Simulation summary

DFT (r2SCAN) gives KPF6 in R-3 an isochoric heat capacity (50 K) of 45.6 J/(mol K), an isochoric heat capacity (100 K) of 73.6 J/(mol K), an isochoric heat capacity (200 K) of 116.0 J/(mol K), an isochoric heat capacity (298 K) of 145.6 J/(mol K), an isochoric heat capacity (600 K) of 181.6 J/(mol K) and an isochoric heat capacity (1000 K) of 192.8 J/(mol K).
PBEsol+DMFT gives rhombohedral Fe5NiRe in R3m an electronic heat capacity coefficient γ of 96.81 mJ/(mol K²).
DFT (r2SCAN) gives orthorhombic Ag2MgPd3 in Cmmm an energy above hull of 16 meV/atom, a cohesive energy of 3.61 eV/atom, a states at Fermi level of 0.20 per eV per atom, an unenhanced Sommerfeld coefficient of 2.76 mJ/(mol K²) and a density of 9.74 g/cm³.
PET-OMAD-S (machine-learned potential) gives B2 CsI (at 0.5 GPa) a mean linear thermal expansion coefficient at 300 K of 33.91 10⁻⁶/K, a mean Grüneisen parameter at 300 K of 1.598, a heat capacity at constant pressure at 300 K of 52.02 J/(mol K) and an entropy at 298.15 K of 120.24 J/(mol K). Experiment gives CsI (B2, Pm-3m) at ambient pressure a standard entropy of 123.1 J/(mol K) (298.15 K). Experiment gives CsI (Pm-3m) at ambient pressure a linear thermal expansion coefficient of 50 10⁻⁶/K (298 to 323 K), a Grüneisen parameter of 2 (expansion) and a heat capacity of 51.9 J/(mol K) (298 K).